Simulation summary

r2SCAN+rVV10 gives Co2TaTe2 in Pnma a total magnetic moment per atom of 0.00 Bohr magnetons per atom. DFT (r2SCAN) predicts that ZrGeSi in I41/amd has a total magnetic moment per atom of 0.00 Bohr magnetons per atom. r2SCAN+rVV10 gives CuICl in P21/c a total magnetic moment per atom of 0.00 Bohr magnetons per atom. r2SCAN+rVV10 predicts that Hg2SnF3 in R-3m has a total magnetic moment per atom of 0.00 Bohr magnetons per atom.